{"compound": "TiP4O12", "space_group": "Pbcn", "method": "HSE06", "theoretical bandgap [eV]": 4.62}